Computed values

1. AgCdCuGeSe4 (space group I-4), Mg_Cu: HSE (0/+) thermodynamic transition level above the valence band edge 0.81 eV, donor ionization energy (0/+) 0.00 eV
2. chalcopyrite Ga2AsP (space group I-42d), interstitial As: r²SCAN with HSE06 band edges (0/+) thermodynamic transition level above the valence band edge 0.97 eV, donor ionization energy (0/+) 1.08 eV, acceptor ionization energy (-/0) 0.97 eV, (-/0) thermodynamic transition level below the conduction band edge 1.08 eV
3. CaO6P2 (space group Cc), Ca_i: r²SCAN with HSE06 band edges (remark: further charges may be stable) (0/2+) thermodynamic transition level above the valence band edge 4.53 eV, (0/2+) thermodynamic transition level below the conduction band edge 3.16 eV
4. diamond cubic Si (space group Fd-3m), B on Si's site next to interstitial Mn: r²SCAN (0/+) thermodynamic transition level above the valence band edge 0.37 eV
5. CdSnSbP (space group Cc), Nb on Sn's site: r²SCAN+rVV10 with HSE06 band edges (0/+) thermodynamic transition level above the valence band edge 0.12 eV, donor ionization energy (0/+) 0.46 eV
6. ordered Sn0.5Ge0.5O2 (space group Cmmm), V_Sn: HSE (0/+) thermodynamic transition level above the valence band edge 0.99 eV, donor ionization energy (0/+) 1.98 eV, acceptor ionization energy (-/0) 2.01 eV, (-/0) thermodynamic transition level below the conduction band edge 0.96 eV, (3-/-) thermodynamic transition level above the valence band edge 2.11 eV, (3-/-) thermodynamic transition level below the conduction band edge 0.86 eV
7. BaO7Te2Zn (space group Ama2), V_Zn: DD-RSH-CAM (remark: further charges may be stable) (-/+) thermodynamic transition level above the valence band edge 1.24 eV, (-/+) thermodynamic transition level below the conduction band edge 3.95 eV, (2-/-) thermodynamic transition level above the valence band edge 1.61 eV, (2-/-) thermodynamic transition level below the conduction band edge 3.58 eV
8. sapphire (Al2O3), Si_Al: HSE (-/+) thermodynamic transition level above the valence band edge 7.04 eV, (-/+) thermodynamic transition level below the conduction band edge 1.06 eV
9. TiO2 glass, Cr_Ti, site average: HSE (remark: this method failed its lab check; a learned potential made the glass) (0/+) thermodynamic transition level above the valence band edge 1.70 eV, donor ionization energy (0/+) 2.54 eV, acceptor ionization energy (-/0) 2.00 eV, (-/0) thermodynamic transition level below the conduction band edge 2.24 eV
10. o-HfO2 (space group Pca21), Si_Hf–V_Hf complex: r²SCAN (remark: the host may rearrange around Si_Hf–v_Hf(-2); Si_Hf–v_Hf(-4) may not be converged) (4-/2-) thermodynamic transition level above the valence band edge 1.05 eV
11. Cl3I2Ta (space group P-1), O_Cl, Wyckoff 2i, at 0.1 0.78 0.61 in direct coordinates: HSE (0/+) thermodynamic transition level above the valence band edge 0.67 eV, donor ionization energy (0/+) 1.78 eV, acceptor ionization energy (-/0) 0.87 eV, (-/0) thermodynamic transition level below the conduction band edge 1.58 eV
12. Cd4TeSe2S (space group I-42m), F on Te's site: DD-RSH-CAM (0/+) thermodynamic transition level above the valence band edge 1.99 eV, donor ionization energy (0/+) 0.02 eV
13. AgCu3O2 (space group R-3m), Sr_Ag: HSE (remark: further charges may be stable) (0/+) thermodynamic transition level above the valence band edge 1.78 eV, donor ionization energy (0/+) 0.17 eV
14. As2O6S (space group P21212), Sn_As: r²SCAN+rVV10 with HSE06 band edges (0/+) thermodynamic transition level above the valence band edge 1.47 eV, donor ionization energy (0/+) 4.32 eV, acceptor ionization energy (-/0) 1.86 eV, (-/0) thermodynamic transition level below the conduction band edge 3.93 eV
15. HfSiO4 glass, Mn_Si, site average: r²SCAN (remark: the same calculation in HSE06 failed its lab check; a learned potential made the glass) (0/+) thermodynamic transition level above the valence band edge 0.84 eV, acceptor ionization energy (-/0) 1.78 eV, (2-/-) thermodynamic transition level above the valence band edge 2.99 eV
16. ordered CdGe0.5Si0.5As2 (space group I-4), Al_Ge: HSE acceptor ionization energy (-/0) 0.02 eV, (-/0) thermodynamic transition level below the conduction band edge 0.99 eV
17. SrMgF4 (space group Cmc21), Li on Mg's site: HSE (remark: further charges may be stable) acceptor ionization energy (-/0) 1.32 eV, (-/0) thermodynamic transition level below the conduction band edge 7.80 eV
18. Pd3Se8Ta2 (space group Pbam), Ta_Pd, on the 4g position, fractional coordinates 0.14, 0.28, 0: HSE (remark: further charges may be stable) (+/2+) thermodynamic transition level above the valence band edge 0.01 eV, (+/2+) thermodynamic transition level below the conduction band edge 1.22 eV, (0/+) thermodynamic transition level above the valence band edge 1.19 eV, donor ionization energy (0/+) 0.05 eV
19. 4H-CSi, Pb_C, Wyckoff position 2b at (1/3, 2/3, 0.44): r²SCAN with HSE06 band edges (2+/3+) thermodynamic transition level above the valence band edge 0.45 eV, (2+/3+) thermodynamic transition level below the conduction band edge 2.69 eV, (+/2+) thermodynamic transition level above the valence band edge 0.76 eV, (+/2+) thermodynamic transition level below the conduction band edge 2.38 eV, (0/+) thermodynamic transition level above the valence band edge 1.28 eV, donor ionization energy (0/+) 1.86 eV
20. β-GaNaO2, Cl_O, Wyckoff site 4a, x = 0.11, y = 0.16, z = 0.44: r²SCAN with HSE06 band edges (0/+) thermodynamic transition level above the valence band edge 4.53 eV, donor ionization energy (0/+) 0.13 eV
21. Ca3Ti2O7 (space group Cmc21), O vacancy, site 4a at 0 0.32 0.55: HSE (remark: further charges may be stable) (+/2+) thermodynamic transition level above the valence band edge 4.05 eV, (+/2+) thermodynamic transition level below the conduction band edge 0.01 eV, (0/+) thermodynamic transition level above the valence band edge 4.06 eV, donor ionization energy (0/+) 0.00 eV
22. wurtzite AlN (space group P63mc), Ge on Al's site next to Ge on Al's site: PBE0 (0/2+) thermodynamic transition level above the valence band edge 4.51 eV
23. BaMgO2 (space group Cmcm), Ba_i: DD-RSH-CAM (remark: further charges may be stable) (+/2+) thermodynamic transition level above the valence band edge 5.44 eV, (+/2+) thermodynamic transition level below the conduction band edge 0.80 eV
24. AgCuZnSnTe4 (space group I-4), Al on Sn's site: r²SCAN+rVV10 with HSE06 band edges acceptor ionization energy (-/0) 0.06 eV, (-/0) thermodynamic transition level below the conduction band edge 0.38 eV
25. monoclinic Bi4O12Ti3, Bi_i: r²SCAN with HSE06 band edges (remark: From another starting structure this defect rearranged the whole cell, so a lower form exists, its energies are upper limits, and its levels may be wrong) (-/+) thermodynamic transition level above the valence band edge 3.31 eV, (-/+) thermodynamic transition level below the conduction band edge 0.52 eV
26. Zr3N4 (space group Pnma), P on N's site, site 4c at 0.36 0.25 0.48: r²SCAN with HSE06 band edges (0/2+) thermodynamic transition level above the valence band edge 0.41 eV, (0/2+) thermodynamic transition level below the conduction band edge 1.58 eV
27. WO2Cl2 (space group Pmc21), V on W's site: HSE (remark: further charges may be stable) (-/+) thermodynamic transition level above the valence band edge 1.39 eV, (-/+) thermodynamic transition level below the conduction band edge 1.81 eV
28. γ-Ge3N4 (space group Fd-3m), P_N: r²SCAN with HSE06 band edges (remark: further charges may be stable) (2-/0) thermodynamic transition level above the valence band edge 3.42 eV, (2-/0) thermodynamic transition level below the conduction band edge 0.02 eV
29. P4Pr3Rb3S16 (space group P-1), N_S, Wyckoff 2i, at 0.45 0.1 0.38 in direct coordinates: r²SCAN+rVV10 with HSE06 band edges (remark: further charges may be stable; 4f levels left out) (-/+) thermodynamic transition level above the valence band edge 0.94 eV, (-/+) thermodynamic transition level below the conduction band edge 2.33 eV
30. ordered In0.25Al0.75As (space group P-43m), Si_Al: r²SCAN with HSE06 band edges (remark: further charges may be stable) (-/+) thermodynamic transition level above the valence band edge 2.02 eV, (-/+) thermodynamic transition level below the conduction band edge 0.16 eV
31. alpha-BeO, V_O–H_i complex: PBE0 (remark: the atom fills the vacancy) (+/3+) thermodynamic transition level above the valence band edge 1.94 eV, (-/+) thermodynamic transition level above the valence band edge 7.46 eV
32. Cl9Cs5Nb2S4 (space group Immm), V_Cl, crystallographic site 8l, atomic coordinates 0, 0.25, 0.13: DD-RSH-CAM (0/+) thermodynamic transition level above the valence band edge 1.51 eV, donor ionization energy (0/+) 2.65 eV, acceptor ionization energy (-/0) 2.76 eV, (-/0) thermodynamic transition level below the conduction band edge 1.39 eV, (2-/-) thermodynamic transition level above the valence band edge 4.03 eV, (2-/-) thermodynamic transition level below the conduction band edge 0.13 eV